r2SCAN+rVV10 predicts that hexagonal NV2 has a net magnetic moment of 0.00 μB/formula unit.
GGA-PBE gives L12-ordered Fe3Pt a total spin moment of 8.54 μB per formula unit.
r2SCAN+rVV10 predicts that CaGe2 in P-3m1, #164 has a magnetic moment per formula unit of 0.00 μB.
r2SCAN+rVV10 predicts that B2 BrTl has a total magnetic moment per formula unit of 0.00 μB.
r2SCAN+U gives Ce6NbO12 in R-3, #148 a magnetic moment of 5.00 μB/formula unit.
r²SCAN gives CuSn3Y4 in I-42m, #121 a net moment per formula unit of 0.00 μB.
r2SCAN+rVV10 gives CrKSe2 in R-3m, #166 (remark: the magnetic order is undecided) a net moment of 3.0 μB/formula unit.
r²SCAN gives InNaS2 in R-3m, #166 a total magnetic moment of 0.00 μB/formula unit.
GGA-PBEsol predicts that CSiVZr in R3m, #160 has a total spin moment per formula unit of 0.31 μB.
HSE predicts that FePdSb in P4/nmm, #129 has a magnetic moment of 3.25 μB per formula unit.
r2SCAN+U predicts that MgMnO12P3Ti in Cc, #9 has a magnetic moment of 4.00 μB per formula unit.
r2SCAN+rVV10 gives AgBSe2 in I-42d, #122 a total magnetic moment of 0.00 μB per formula unit.
r²SCAN gives Co4Fe5Ge in Cmmm, #65 a net moment m per formula unit of 20.96 Bohr magnetons.
r²SCAN gives Ba3O5Zn2 in Pbcn, #60 a total spin moment per formula unit of 0.00 μB.
r²SCAN predicts that LaCo2Zn in Pmma has a total magnetic moment of 3.05 μB/formula unit.
r²SCAN predicts that Na2BeSiSe4 in Pc has a magnetic moment of 0.00 μB/formula unit.
r²SCAN gives Lu4S11Sc9Si2 in P-1, #2 a magnetic moment of 0.00 μB/formula unit.
r²SCAN gives Gd16MnO40Si7 in P1, #1 (remark: the magnetic order is undecided) a total spin moment of 31.00 μB per formula unit.
r²SCAN gives C2Mn4PSe in P-6m2, #187 (remark: another spin order may be lower) a magnetic moment per formula unit of 10.51 μB.
GGA-PBEsol gives MnCu2SnTe3Se in Cm (remark: another spin order may be lower) a magnetic moment of 4.50 μB per formula unit.
r²SCAN predicts that CdNi2O10Zn7 in P3m1, #156 has a total magnetic moment per formula unit of 0.06 μB.
rev-vdW-DF2 gives Cl4I2S2 in C2/m, #12 a total magnetic moment of 0.00 μB per formula unit.
r²SCAN predicts that Ba2O6PrTa in R-3, #148 (remark: 4f moments left out) has a net moment per formula unit of 0.00 μB.
r2SCAN+rVV10 predicts that Rb2Te in P6_3/m, #176 has a total magnetic moment of 0.00 μB/formula unit.
r²SCAN gives NaCoC in Cmce a magnetic moment per formula unit of 0.00 μB.
DFT-LDA predicts that AlCo4 in C2/m, #12 (remark: another spin order may be lower) has a total spin moment per formula unit of 5.12 μB.
r²SCAN predicts that Cu2Hg2Na4S5 in Fmm2, #42 has a total magnetic moment per formula unit of 0.00 μB.
BLYP gives CoFePt2 in Pmmm, #47 (remark: another spin order may be lower) a magnetic moment per formula unit of 5.49 μB.
GGA-PBE gives ZrTiNb in P3m1 a net magnetic moment of 0.00 μB/formula unit.
r²SCAN gives Sr3Pt3Bi4 in I-43d a magnetic moment of 0.00 μB per formula unit.
GGA-PBE gives Ba2MnO6Zr in P4/mmm, #123 (remark: not the ground state) a magnetic moment per formula unit of 3.0 μB.
r2SCAN+rVV10 gives Bi2C3In2Zr4 in P-3m1, #164 a magnetic moment of 0.00 μB per formula unit.